First-principles data

| formula | symmetry | case | method | remark | formation energy at the VBM for charge state +2 [eV] | formation energy at the VBM for charge state +1 [eV] | formation energy at the VBM for charge state 0 [eV] |
|---|---|---|---|---|---|---|---|
| hexagonal YInO3 | P6_3cm | oxygen vacancy, 6c site at fractional coordinates (0.31, 0, 0.1), growth optimized for forming this defect | r2SCAN with HSE06 band edges | further charges may be stable | -3.92 | -1.13 | 1.73 |